First-principles data

Q: What does HSE06+D3 give for Sc2Sb2SeS5 (Pm, No. 6)?
A: The energy of mixing from ScSbSe3 and ScSbS3 in the P21/m structure is -0.029 meV/atom.